Simulation summary

- GaBi [P-1]: r²SCAN+rVV10 D(EF) with spin-orbit interaction 0.40 per eV per atom